DFT results

Within DFT-r2SCAN, Ni2CoO2(BO3) (P2/m) is found to have a unit-cell volume of 159.5 Å³ and a number of atoms in the cell of 18.

Sr2CuBiO6 (Fm-3m) was studied in DFT-PBEsol, where its unit-cell volume (Z = 4) equals 519.2 Å³.

Ni2AuAgSn4 (C2/m) was studied in DFT-HSE06, where its unit-cell volume equals 313.0 Å³, its number of atoms in the cell equals 16 and its volume per atom equals 19.57 Å³.

Within DFT-HSE06, α-YSF (P4/nmm) is found to have a unit-cell volume (Z = 2) of 96.84 Å³.

Within DFT-r2SCAN, ErPdBi (F-43m) is found to have a unit-cell volume of 296.2 Å³ and a number of formula units Z of 4.

Within DFT (LDA), RhAg (P3m1) is found to have a unit-cell volume of 58.35 Å³ and a number of atoms in the cell of 4.

Within PET-MAD-S 1.6 (machine-learned potential), α-YAl3 is found to have a unit-cell volume of 156.6 Å³ and a number of atoms in the cell of 8.

Within r2SCANh, Tl3TaS4 (I-43m) is found to have a unit-cell volume of 465.3 Å³ and a number of formula units Z of 2.